DFT results

Task: estimate the r2SCAN result for CdZn3Te4(2 1 0) surface (P-43m).
Answer: surface formation energy 0.39 J m⁻²